DFT results

Task: estimate the DFT-r2SCAN result for Y2O2(O2) [C2/m].
Answer: total spin moment per formula unit 0.00 μB

Q: What does r2SCAN+rVV10 give for Ga2Sn2O5 [Pnma]?
A: The total spin moment per formula unit is 0.00 μB.

Q: What does r2SCANh give for HfTi2O6 [P-31m]?
A: The total spin moment per formula unit is 0.00 μB.

Q: What does DFT-r2SCAN give for HfNb4Mo [P-3m1]?
A: The total spin moment per formula unit is 0.00 μB.